DFT results

formula & space group & theory & atomic volume [Å³/atom] \\
\hline
Na4Be3P3Br & P-6m2 & r2SCAN+rVV10 & 21.0 \\
Cd5Sb2Br4 & I-4 & r2SCAN+rVV10 & 32.3 \\
TlLi2Sb & Fm-3m & DFT-LDA & 20.1 \\
BiCdI2 & R-3m & rev-vdW-DF2 & 36.8 \\